{"compound": "tetragonal AlLa2Ni4Si3", "space_group": "P-4m2", "method": "r2SCAN meta-GGA", "⟨ε2^inter⟩ (800–2500 nm)": 30}
{"compound": "hexagonal AsC2Ta4Zn", "space_group": "P-6m2", "method": "r2SCAN meta-GGA", "⟨ε2^inter⟩ (800–2500 nm)": 33}
{"compound": "rhombohedral Ga4Rh2RuSr", "space_group": "R-3m", "method": "r2SCAN meta-GGA", "⟨ε2^inter⟩ (800–2500 nm)": 26}
{"compound": "Y2RuIrIn", "space_group": "Imm2", "method": "r2SCAN meta-GGA", "⟨ε2^inter⟩ (800–2500 nm)": 31}
{"compound": "tetragonal As2MnRbRu", "space_group": "I-4m2", "method": "r2SCAN meta-GGA", "⟨ε2^inter⟩ (800–2500 nm)": 10}
{"compound": "tetragonal HfNPdTi2", "space_group": "P4/mmm", "method": "r2SCAN meta-GGA", "⟨ε2^inter⟩ (800–2500 nm)": 28}
{"compound": "orthorhombic PtSiTa", "space_group": "Pnma", "method": "r2SCAN meta-GGA", "⟨ε2^inter⟩ (800–2500 nm)": 24}
{"compound": "hexagonal Co3Sn2Y", "space_group": "P6/mmm", "method": "r2SCAN meta-GGA", "⟨ε2^inter⟩ (800–2500 nm)": 36}